Simulation summary

HoPt intermetallic in Pnma, #62 by DFT-r2SCAN -> unit-cell volume 171.5 Å³, number of formula units Z 4
Al3GaNPAs2 in Cm by GFN1-xTB (tight binding) -> unit cell volume (16 atoms) 304.0 Å³
Rh3Pt4As8P6 in P2/m, #10 by DFT-r2SCAN -> cell volume V (42 atoms) 720.3 Å³, volume per atom 17.15 Å³
thallium lanthanum selenide TlLaSe2 in R-3m, #166 by r²SCAN+rVV10 -> conventional cell volume (hexagonal axes) 381.1 Å³, number of atoms in the cell 12
ScBi3Se4Cl4 in Cm, #8 by MACE-MPA-0+D3(BJ) (machine-learned potential) -> cell volume (24 atoms) 685.1 Å³, volume per atom 28.54 Å³
cerium gold oxide Ce2AuO4 in I4/mmm, #139 by SevenNet-l3i5 (machine-learned potential) -> volume of the unit cell 206.1 Å³, number of formula units Z 2
GaInNAs in R3m, #160 by r²SCAN+rVV10 -> cell volume (hexagonal axes) 215.7 Å³, number of atoms in the cell 12
In4SnC2Te in P-6m2 by TM -> unit cell volume 156.4 Å³, number of formula units Z 1